Computed values

NdTiGe (space group P4/nmm, No. 129)
functional: r2SCAN
spectral reflectance R(λ) at 450 nm: 44 %
spectral reflectance R(λ) at 550 nm: 46 %
spectral reflectance R(λ) at 633 nm: 46 %
spectral reflectance R(λ) at 650 nm: 46 %

Ca2FeO4 (space group I4/mmm, No. 139)
functional: r2SCAN+U
spectral reflectance R(λ) at 450 nm: 27 %
spectral reflectance R(λ) at 550 nm: 16 %
spectral reflectance R(λ) at 633 nm: 12 %
spectral reflectance R(λ) at 650 nm: 11 %

Ca8AuGa2 (space group C2/m, No. 12)
functional: r2SCAN
spectral reflectance R(λ) at 450 nm: 55 %
spectral reflectance R(λ) at 550 nm: 53 %
spectral reflectance R(λ) at 633 nm: 56 %
spectral reflectance R(λ) at 650 nm: 57 %

Mg3ZrZn4 (space group P4/mmm, No. 123)
functional: r2SCAN
spectral reflectance R(λ) at 450 nm: 57 %
spectral reflectance R(λ) at 550 nm: 56 %
spectral reflectance R(λ) at 633 nm: 60 %
spectral reflectance R(λ) at 650 nm: 60 %